First-principles data

According to optB88-vdW, wurtzite carborundum (strained +3.6% in shear between [11$\bar{2}$0] and [1$\bar{1}$00]) has a strain energy per atom of 8.527 meV/atom and a shearing stress of 7.075 GPa.

According to r²SCAN, monoclinic Sn$_2$Ge$_3$C in No. 8 has a formation enthalpy of 0.34 eV atom⁻¹.

According to r²SCAN, tetragonal Ba$_2$NiIr$_3$Sn$_4$ in No. 115 has a product of resistivity and electron mean free path along the least favourable axis of 70.1 ×10⁻¹⁶ Ω m².

At the r²SCAN level, orthorhombic Pa$_2$VO$_6$ in No. 58 shows an electron effective mass of 19.00 m_0.

According to GFN1-xTB (tight binding), rhombohedral NbMoS$_4$ in No. 166 (SL with (m, n) = (1, 1)) (remark: doubtful: it relaxed to a cell whose proportions differ from the given one's by over 8%) has an atomic volume of 17.1 A^3/atom.

At the r²SCAN+rVV10 level, monoclinic Pd$_2$VSe$_3$ in No. 11 shows a monolayer thickness between outermost atomic centers of 3.72 angstrom, a repeat distance per layer in the bulk of 6.01 angstrom and a d$_{min}$ (interlayer, atom to atom) of 3.35 angstrom.

According to r²SCAN, tetragonal Mg$_2$Ir$_2$PdZn$_5$ in No. 127 has a Fermi-level DOS including spin-orbit effects of 0.39 per eV per atom.

According to HSE, Si on Sb's site in SbO2F in Cc has a (+/-) defect level above the top of the valence band of 1.26 eV and a (+/-) defect level below the bottom of the conduction band of 1.97 eV.

At the r²SCAN level, langasite-type Ba$_3$Fe$_3$TaSi$_2$O$_{14}$ (remark: the magnetic order is undecided) shows a largest site-resolved magnetic moment of 3.71 μB, a magnetization of 0.17 T and an E(lowest non-FM order) − E(FM) of -28 meV per magnetic atom.

According to r²SCAN+U, monoclinic Ca$_2$MnTiO$_6$ in No. 14 (at T = 300 K) has a percentage ratio of third-order to harmonic forces under classical thermal sampling of 14, a four-phonon percentage of the total scattering rate of heat-carrying phonons of 8 and a percentage contribution of tunneling to thermal conductivity of 13.

According to r²SCAN, cubic MgIrSb in No. 216 has a formation enthalpy of -0.45 eV atom⁻¹.

At the r²SCAN level, tetragonal Ta$_2$NbMo in No. 123 shows a NN Ta–Mo separation of 2.78 angstrom and a NN Ta–Nb separation of 2.86 angstrom.

At the r²SCAN+rVV10 level, the orthorhombic perovskite YScO$_3$(100)/cubic ZnS(110) interface shows a work per unit area to separate the interface into two free surfaces of 1.22 J m-2, a shortest interatomic distance across the interface of 1.99 angstrom and a potential step due to the interface dipole of -1.16 eV.

According to r²SCAN, Ga4B6O15 in R3 (at 600 K) has a median group velocity of heat-carrying phonons along the direction of highest thermal conductivity of 3.1 km s⁻¹ and a median lifetime of heat-carrying phonons along the direction of highest thermal conductivity of 5.8 ps.

According to r²SCAN, NiZnSi in P4/nmm has a real part of the relative permittivity at 633 nm of -4.5 and an imaginary part of the relative permittivity at 633 nm of 12.

According to r²SCAN+rVV10, C8H4O4Zn in P21/c has a K/G of 1.95, a longitudinal speed of sound of 3.75 km s⁻¹, a transverse sound velocity of 2.07 km s⁻¹, an average acoustic velocity of 2.30 km s⁻¹, a T$_{Debye}$ of 315 K and a minimal lattice thermal conductivity (k$_{min}$) of 0.92 W/m·K.

At the r²SCAN level, Ba2Ir2As2N in P-1 shows an average net Bader charge per Ba atom of 1.30 e, an average net Bader charge per Ir atom of -0.28 e, an average net Bader charge per As atom of -0.44 e and an average net Bader charge per N atom of -1.15 e.

At the SevenNet-l3i5 (machine-learned potential) level, Ca3NiN2O in P4/mmm (remark: not the ground state) shows a C$_{44}$ of 34.62 GPa, a Poisson's ratio from the Hill-averaged bulk and shear moduli of 0.269, a longitudinal sound speed in the polycrystalline material of 6.360 km s⁻¹, a transverse elastic wave velocity in the polycrystal of 3.575 km s⁻¹ and a Debye temperature derived from elastic moduli of 477.8 K.

According to r²SCAN, monoclinic Rh$_6$Pt in No. 12 has an Im ε$_{inter}$ at ħω = 3 eV of 15 and an Im ε$_{inter}$ at ħω = 5 eV of 4.0.

At the r²SCAN level, tetragonal plutonium(III) oxyfluoride in No. 129 shows a magnitude of the Pu spin magnetic moment with spin-orbit coupling of 4.21 μB.

According to r²SCAN, the (001) orthorhombic Sr$_2$Ga$_2$S$_5$ surface in No. 61 (outermost layer S, subsurface Sr, from the bulk band edges) has a surface ionization energy of 5.13 eV.

According to r²SCAN, orthorhombic RhSbS in No. 29 (at T = 600 K) has a κ$_L$,a of 8.8 W/m·K, a κ$_L$,b of 8.1 W/m·K and a κ$_{ph}$ ∥ c of 9.8 W/m·K.

At the HSE level, tetragonal NaZn$_2$AlTe$_4$ in No. 121 shows a computed direct gap E$_g$^dir of 2.19 eV, a computed E$_g$^SOC of 1.93 eV and a computed minimum direct band gap with spin-orbit coupling of 1.93 eV.

According to r²SCAN+rVV10, orthorhombic NbAl in No. 65 has an atomic volume of 16.6 A^3/atom.